Computed values

AgSrBaSb (space group F-43m) | PBEsol | extinction coefficient k at 193 nm: 1.558 | birefringence n∥ − n⊥ relative to the optic axis: 0.000